Simulation summary

r2SCAN predicts that GdB3O6 [C2/c] (remark: the magnetic order is undecided) has a total spin moment of 7.0 μB/formula unit.
PBE predicts that CeNi5Si3 [Cmcm] has a total spin moment of 0.71 μB/formula unit.